* W3Mo4Cr intermetallic (P4/mmm): DFT-r2SCAN states at the Fermi level 0.53 per eV per atom
* Ti5Mn4In intermetallic (P4/mmm): DFT-r2SCAN states at the Fermi level 0.61 per eV per atom
* Ta2NbFe9 intermetallic (R-3m): DFT-r2SCAN states at the Fermi level 0.70 per eV per atom
* Sn6SeS5 (C2/m): r2SCAN+rVV10 states at the Fermi level 0.002 per eV per atom